orthorhombic Zn₈In₈Al₇BO₃₂ (Fmm2) by r²SCANh → cell volume V (224 atoms) 2513 Å³
triclinic yttrium scandium tantalum oxide YScTa₂O₈ (P1) by GGA-PBEsol → conventional cell volume 138.6 Å³, number of formula units Z 1
GeSi2C2 (R3m) by GFN1-xTB (tight binding) (remark: doubtful: it relaxed to a cell whose proportions differ from the given one's by over 8%) → unit cell volume (hexagonal axes, Z = 6) 417.6 Å³
WTi (Fd-3m) by GGA-PBEsol → unit-cell volume (16 atoms) 251.0 Å³
CoRuAl (F-43m) by GGA-PBEsol → volume of the unit cell (12 atoms) 180.6 Å³
SrIrZnGa2 (P4/mmm) by r²SCAN → volume of the unit cell (Z = 1) 110.8 Å³, volume per atom 22.15 Å³
orthorhombic Cd₃ZnSTe₃ (Amm2) by r²SCAN+SOC → unit cell volume 494.8 Å³, number of atoms in the cell 16
cubic lanthanum iridium oxide La₄Ir₆O₁₉ (I23) by r²SCAN → unit cell volume 744.1 Å³, number of formula units Z 2